First-principles data

| compound | space group | system | functional | result |
|---|---|---|---|---|
| Al₃N₁₁Zr₇ | P31m | wavelength: 555, thickness: 200 | r2SCAN | b* component in CIE L*a*b* color space 24; C* 34; flat-surface absorptance averaged over the solar spectrum 52 %; luminous transmittance in daylight (200 nm film) 1 %; photon-energy span of the hyperbolic band 0.00 eV; polarised reflectance contrast ΔR at 555 nm 19 points |
| Al₄CoPt₂ | R-3m | wavelength: 633, thickness: 10 | PBEsol | b* component in CIE L*a*b* color space 6; C* 8; flat-surface absorptance averaged over the solar spectrum 42 %; luminous transmittance in daylight (10 nm film) 25 %; photon-energy span of the hyperbolic band 0.00 eV; polarised reflectance contrast ΔR at 633 nm 2 points |